{"compound": "Zr2Ta4Ga3C3", "space_group": "C2/c", "method": "DFT-r2SCAN", "Bader partial charge averaged over Zr sites [e]": 1.62, "Bader partial charge averaged over Ta sites [e]": 1.33, "Bader partial charge averaged over Ga sites [e]": -0.82, "Bader partial charge averaged over C sites [e]": -2.04}
{"compound": "tetragonal BaRhSiN", "space_group": "P4/nmm", "method": "DFT-r2SCAN", "Bader partial charge averaged over Ba sites [e]": 1.43, "Bader partial charge averaged over Rh sites [e]": -1.02, "Bader partial charge averaged over Si sites [e]": 1.62, "Bader partial charge averaged over N sites [e]": -2.03}